Simulation summary

crystal	theory	cell volume V (4 atoms) [Å³]
face-centered cubic Pt	BEEF-vdW	63.92